DFT (r2SCAN) run on Ag3Cs3P2 (No. 166) finished: conventional cell volume (hexagonal axes) = 766.0 Å³, number of formula units Z = 3
DFT (r2SCAN) run on LaRbTe2O8 (No. 15) finished: conventional cell volume (48 atoms) = 690.2 Å³, volume per atom = 14.38 Å³
DFT (PBE) run on Ge3Sn4Si (No. 8) finished: conventional cell volume = 499.5 Å³, number of atoms in the cell = 16
r2SCAN+rVV10 run on MgPNS2 (No. 14) finished: conventional cell volume (Z = 8) = 720.8 Å³
DFT (PBEsol) run on Be2Zn3CdTe6 (P1) finished: conventional cell volume = 320.5 Å³, number of atoms in the cell = 12, volume per atom = 26.71 Å³
DFT (PBE) run on Cs2SrTl4Bi2 (I4/mmm) finished: conventional cell volume = 779.6 Å³, number of formula units Z = 2, volume per atom = 43.31 Å³
DFT (PBEsol) run on AgUCsSe3 (No. 63) finished: conventional cell volume (Z = 4) = 697.9 Å³
DFT (PBEsol) run on Pd2PtCdIn2 (Pmc21) finished: conventional cell volume (Z = 2) = 204.2 Å³